## YPt9Ga2 (P4/mmm)
r2SCAN meta-GGA results
B_0: 217 GPa

## PdTeSe (P-3m1), 2 + 2 superlattice
rVV10 results
B_0: 57 GPa

## ZrGeSb (P4/nmm)
GGA-PBEsol results
B_0: 110 GPa

## Pb2HgSe2Te (Cm)
GGA-PBEsol results
B_0: 33 GPa

## Mo9Se11 (P6_3/m)
r2SCAN meta-GGA results
B_0: 37 GPa

## Ca6PdSb2 (P-62m)
GGA-PBEsol results
B_0: 40 GPa

## Sr3Rh2 (Cmmm)
r2SCAN meta-GGA results
B_0: 34 GPa

## Na2Er2B2TeO10 (P2_1/c)
r2SCAN meta-GGA results
B_0: 113 GPa

## Sr2AgZn3Ge4 (P-4m2)
r2SCAN meta-GGA results
B_0: 65 GPa

## YMgPdGa (F-43m)
r2SCAN meta-GGA results
B_0: 82 GPa

## Hf3Ru3GeSi2 (P-62m)
r2SCAN meta-GGA results
B_0: 210 GPa

## CaGa2Sn (P4/mmm)
r2SCAN meta-GGA results
B_0: 50 GPa